DFT results

Formula, Symmetry, Theory, Remark, Result
C12H14O2, No. 2, r2SCAN+rVV10, -, volume of the conventional unit cell (Z = 2) 478.2 Å³
Al2Se2Te, R3m, rev-vdW-DF2, -, "unit cell volume (hexagonal axes, 15 atoms) 358.7 Å³"
NbVRh4Sn2, No. 65, GGA-PBEsol, not the ground state, volume of the unit cell (Z = 2) 246.0 Å³
Pb3GeSi2N8, No. 6, PET-MAD-S 1.6 (machine-learned potential), -, cell volume V 199.4 Å³; number of atoms in the cell 14; volume per atom 14.24 Å³
AuPdNi2, No. 119, PET-OMat-S (machine-learned potential), -, volume of the conventional unit cell (8 atoms) 110.3 Å³
Cs2MgI4, No. 11, r2SCAN meta-GGA, -, volume of the unit cell 700.7 Å³; number of formula units Z 2
cubic tungsten trioxide, -, r2SCAN meta-GGA, -, cell volume (Z = 1) 55.21 Å³
CoFe, No. 166, EAM (force field), -, "unit cell volume (hexagonal axes, Z = 3) 67.74 Å³"
WS3, P4/nmm, DFT-LDA, -, unit cell volume (8 atoms) 216.4 Å³; volume per atom 27.06 Å³
cubic CsPbBr3, Pm-3m, GGA-PBE, -, cell volume V (Z = 1) 217.1 Å³
In2BSb3, Imm2, PBE+D3, -, cell volume (Z = 2) 347.9 Å³
Nb2CoIr2, No. 65, r2SCAN meta-GGA, -, cell volume V 296.2 Å³; number of formula units Z 4; volume per atom 14.81 Å³
CuBe2AlTe4, No. 121, r2SCAN+rVV10, -, volume of the conventional unit cell (16 atoms) 395.4 Å³; volume per atom 24.71 Å³
Y8Co2Zn7, No. 10, r2SCAN meta-GGA, -, volume of the unit cell 368.6 Å³; number of atoms in the cell 17
Cu5Sb, C2/m, r2SCAN meta-GGA, -, unit cell volume (12 atoms) 160.2 Å³
BiSb2Se5, No. 12, r2SCAN+rVV10, -, volume of the conventional unit cell 893.8 Å³; number of formula units Z 4
Ge5Sn, I-4m2, GFN1-xTB (tight binding), -, unit cell volume (Z = 2) 306.1 Å³; volume per atom 25.51 Å³
Ge3Si3N8, No. 6, MACE-MPA-0 (machine-learned potential), -, cell volume V 162.3 Å³; number of formula units Z 1
MgMnO2, No. 166, r2SCAN+U, -, volume of the conventional unit cell (hexagonal axes) 121.7 Å³; number of formula units Z 3
Li6CdCl8, No. 225, GGA-PBE, -, unit cell volume 1144 Å³; number of atoms in the cell 60; volume per atom 19.07 Å³
purple gold (AuAl2), -, PET-OMAD-S (machine-learned potential), -, unit-cell volume (12 atoms) 216.5 Å³
rhodium silicide, No. 14, GGA-PBEsol, -, cell volume V (Z = 4) 103.8 Å³
NaCuAl4As2, R-3m, r2SCAN meta-GGA, -, unit-cell volume (hexagonal axes) 462.5 Å³; number of formula units Z 3
Pb2YSbO6, No. 15, r2SCAN+rVV10, -, conventional cell volume 571.2 Å³; number of formula units Z 4